{"formula": "ZrTiGe2O8", "sg": "Immm", "case": "at 10 GPa", "xc": "PET-OMat-S (machine-learned potential)", "lowest optical phonon frequency at Γ (imaginary shown as negative) [cm^-1]": -46.18}
{"formula": "HfTi₃Sb₂As₂", "sg": "P3m1", "xc": "r²SCAN", "mean imaginary part of the interband dielectric function from 800 to 2500 nm": 33}
{"formula": "V₆WCo", "sg": "Pm3̄", "xc": "r²SCAN", "N(E_F) [per eV per atom]": 1.11}
{"formula": "Hf₃ZrO₈", "sg": "P1̄", "xc": "r²SCAN", "mean atoms-in-molecules (AIM) basin volume for Hf [Å³]": 9.8, "mean atoms-in-molecules (AIM) basin volume for Zr [Å³]": 9.9, "mean atoms-in-molecules (AIM) basin volume for O [Å³]": 12.5}